DFT results

Crystal	Space group	Case	Theory	Result
NdScGe	I4/mmm	-	r²SCAN	EFG tensor eigenvalue Vzz for Sc 1.21 ×10²¹ V/m²; asymmetry parameter η of the Sc EFG tensor 0.92; Sc quadrupolar coupling magnitude 6.41 MHz; highest NQR transition frequency for Sc 1.25 MHz; EFG tensor eigenvalue Vzz for Ge -0.78 ×10²¹ V/m²; asymmetry parameter η of the Ge EFG tensor 0.00
hafnium oxide (HfO2)	Pca2_1	(O_i–Ti_Hf) defect complex	r²SCAN	(+2/0) transition level above the valence band 0.20 eV; (0/−2) transition level above the valence band 1.60 eV; (−2/−3) triple acceptor level above the valence band 3.59 eV; (−3/−4) transition level above the valence band 4.64 eV
MnFe	Pm-3m	-	LDA (VWN)	D(E) averaged from about 0.2 eV below to about 0.2 eV above EF 1.254 states/eV per atom; avg. Fermi velocity vF 2.991 10⁵ m/s; spin polarization ratio near the Fermi energy 48.23 %
AuTi2ScN	P4/mmm	-	r²SCAN	colour parameter L* 77; CIELAB a* (+ red, − green) -1; CIELAB yellow-blue coordinate b* 0.00; C* (CIELAB color) 1
HgK2SiSe4	I-42m	using the K2HgGeSe4 cell parameters	r²SCAN	hole effective mass (harmonic mean over directions) 1.182 m0; Hill shear modulus 11.83 GPa; VRH-averaged elastic modulus E 30.31 GPa; elastic stiffness constant C11 38.43 GPa; elastic stiffness constant C12 13.55 GPa
Ga3RuY	Pm-3m	neutral point defect V_Ga	r²SCAN	change in net spin moment caused by a single vacancy 0.00 μ_B
Al3Ir2NiTi2Sc	Amm2	-	r²SCAN	electronic density of states at the Fermi level N(EF) 0.60 per eV per atom
SnCuLa	P6_3mc	using the LaAuSn cell parameters	GGA-PBEsol	lowest optical phonon frequency at Γ (imaginary shown as negative) 65.17 cm^-1